Calculated properties

Compound & Symmetry & Case & Method & Remark & Magnetic moment [μB per atom] \\
\hline
MnZr$_3$Sc$_3$Te$_2$ & P-62m & - & r2SCAN & - & 0.34 \\
FeSO$_4$ & Pnma & - & r²SCAN+U & in its own antiferromagnetic order & 0.00 \\
Os$_4$MgSc$_5$ & R-3m & - & r2SCAN & - & 0.00 \\
OsTlO$_3$ & P1 & - & r2SCAN & - & 0.00 \\
YPt7Ge2 & I4/mmm & - & r2SCAN & - & 0.00 \\
BaTh2N3F & Pnma & - & r²SCAN+rVV10 & - & 0.00 \\
Ca4LaAg2 & P21/m & - & r2SCAN & - & 0.00 \\
Cu$_{10}$Pd$_4$CoFe & C2/m & same cell size and shape as FeCoPd$_4$Ni$_{10}$ & HSE06 & - & 0.34 \\